orthorhombic Ba7SrZn16O24 [Fmmm] by r2SCANh -> net magnetic moment μ 0.0 Bohr magnetons per atom
ReWS3Se [P3m1] by r2SCAN+D3(BJ) -> net magnetic moment μ 0.1 Bohr magnetons per atom
MnFe2Al3 [Cmmm], at 8 GPa by DFT (PBEsol) -> net magnetic moment μ 0.5 Bohr magnetons per atom
trigonal RbPu2Br6 [P-31m] by r2SCAN+U -> net magnetic moment μ 1.2 Bohr magnetons per atom
rhombohedral BeB2O4 [R-3] by HSE06 hybrid DFT -> net magnetic moment μ 0.0 Bohr magnetons per atom
orthorhombic CsYFeS3 [Cmcm] by r2SCAN+rVV10 -> net magnetic moment μ 0.0 Bohr magnetons per atom
monoclinic Sn2VF8 [C2/m] by r2SCAN+U+rVV10 -> net magnetic moment μ 0.1 Bohr magnetons per atom
hexagonal Cr2WSe5 [P6_3] by r2SCAN+rVV10 (remark: the magnetic order is undecided) -> net magnetic moment μ 0.8 Bohr magnetons per atom
tetragonal Cu6TiVSe8 [P-4m2] by r2SCAN meta-GGA -> net magnetic moment μ 0.0 Bohr magnetons per atom
monoclinic TlCuGaF6 [C2] by r2SCAN meta-GGA -> net magnetic moment μ 0.1 Bohr magnetons per atom
Mg4Zr3 [I4/mmm] by r2SCAN meta-GGA -> net magnetic moment μ 0.1 Bohr magnetons per atom
orthorhombic beryllium diiodide (BeI2) [Ibam] by HSE06+D3 -> net magnetic moment μ 0.0 Bohr magnetons per atom
monoclinic CsTlNbBr6 [C2/c] by r2SCAN+rVV10 -> net magnetic moment μ 0.1 Bohr magnetons per atom
Sr2MnCdO2Se2 [Cm] by WC -> net magnetic moment μ 0.0 Bohr magnetons per atom
cubic Mn2Fe21B6 [Fm-3m] by r2SCAN meta-GGA -> net magnetic moment μ 1.5 Bohr magnetons per atom
tetragonal NaEuCr2O8 [I-4] by r2SCAN meta-GGA -> net magnetic moment μ 0.5 Bohr magnetons per atom